Computed values

With r2SCAN+rVV10, we obtain for C18H16S2 (P-1) a zz component of the S electric-field-gradient tensor in its principal axis system of 18.0 ×10²¹ V/m², an asymmetry parameter η of the S EFG tensor of 0.98, a S quadrupolar coupling constant CQ (absolute value) of 30.2 MHz and a highest S NQR frequency of 17.4 MHz.
Calculations on Sc₃Pd₄ (R-3) with r2SCAN yield a zz component of the Sc electric-field-gradient tensor in its principal axis system of -1.44 ×10²¹ V/m², an asymmetry parameter η of the Sc EFG tensor of 0.41, a Sc quadrupolar coupling constant CQ (absolute value) of 7.66 MHz and a highest Sc NQR frequency of 1.61 MHz.